DFT-PBEsol run on ZrGe (space group Pnma) finished: smallest principal value of the phonon-limited resistivity tensor at 300 K = 22.21 μΩ·cm, resistivity anisotropy ρ_max/ρ_min = 1.13, ρ_ph(77 K) from Ziman's resistivity formula = 3.20 μΩ·cm, relative temperature coefficient of the electron-phonon resistivity, d(ln ρ)/dT, at 300 K = 0.37 % per K, Drude scattering time τ at 300 K = 35.6 fs, ħω_p (PBEsol) = 2.39 eV
r2SCAN+rVV10 run on Ba3NbN3 (space group P63/m) finished: formation energy from the elements = -1.0 eV/atom
DFT (r2SCAN) run on Pd3Al7 (space group Im-3m) finished: formation energy from the elements = -0.6 eV/atom
DFT (r2SCAN) run on K4As2O7I2 (space group C2) finished: mean atomic volume = 24 Å³ per atom
hybrid DFT (HSE06) run on Mg2NbN3 (space group Cmc21) finished: mean atomic volume = 13 Å³ per atom
hybrid DFT (HSE06) run on VRe2O8 (space group P-3m1) finished: calculated energy band gap = 1.5 eV
GW (G0W0@r2SCAN) run on GaBr2O4(ClO2) (space group P21) finished: calculated energy band gap = 5.1 eV
r2SCAN+rVV10 run on YZnAsTe (space group P3m1) finished: mean atomic volume = 26 Å³ per atom